compound	space group	case	theory	result
magnesium zinc telluride Mg3Zn4Te7	No. 160	-	r2SCAN meta-GGA	lowest optical-branch frequency at the BZ center (negative for an imaginary mode) 19.81 1/cm; orientationally averaged electronic relative permittivity εr,∞ 6.518; static refractive index n(0) averaged over directions 2.553
TaW2N3	Cm	-	GGA-PBEsol	lowest optical-branch frequency at the BZ center (negative for an imaginary mode) 133.2 1/cm; electron-phonon coupling parameter 1.060; electronic mean free path at T = 300 K 2.893 nm
cadmium mercury sulfide Cd5Hg3S8	No. 156	-	PET-MAD-S 1.6+D3(BJ) (machine-learned potential)	lowest optical-branch frequency at the BZ center (negative for an imaginary mode) 13.89 1/cm
Sc3GeSe2	No. 71	+1.5% strain applied along the [100] axis	MACE-MPA-0 (machine-learned potential)	lowest optical-branch frequency at the BZ center (negative for an imaginary mode) 94.79 1/cm
lithium titanium arsenide LiTi2As3	No. 115	-	HSE06 hybrid DFT	lowest optical-branch frequency at the BZ center (negative for an imaginary mode) 87.46 1/cm
ilmenite-type ZnSnO3	No. 148	+1.2% strain applied along the [0001] axis	r2SCAN meta-GGA	lowest optical-branch frequency at the BZ center (negative for an imaginary mode) 115.3 1/cm
AlB3P2As2	No. 156	-	PET-OMat-S (machine-learned potential)	lowest optical-branch frequency at the BZ center (negative for an imaginary mode) 75.88 1/cm
La-Sc-Al compound LaSc2Al3	No. 123	-	PET-OMat-S (machine-learned potential)	lowest optical-branch frequency at the BZ center (negative for an imaginary mode) 95.62 1/cm
hafnium ruthenium telluride HfRuTe	No. 216	-	WC	lowest optical-branch frequency at the BZ center (negative for an imaginary mode) 160.3 1/cm
La2Zr2O5Te2	No. 139	at p = 6 GPa	HSE06 hybrid DFT	lowest optical-branch frequency at the BZ center (negative for an imaginary mode) 49.88 1/cm
InGa3AlAs2Sb3	No. 8	at p = 3 GPa	r2SCAN meta-GGA	lowest optical-branch frequency at the BZ center (negative for an imaginary mode) 38.47 1/cm
Ba-Cd-Pt-Ga compound BaCdPt2Ga	No. 119	-	r2SCAN meta-GGA	lowest optical-branch frequency at the BZ center (negative for an imaginary mode) 58.01 1/cm